Within r²SCAN with HSE06 band edges, N on S's site in AgGaGeS4 in I-4 (in the growth that favours it most) is found to have a formation energy with Fermi level at valence band top (charge +2) of 2.94 eV, a formation energy with Fermi level at valence band top (charge 0) of 2.98 eV and a formation energy with Fermi level at valence band top (charge -1) of 4.05 eV.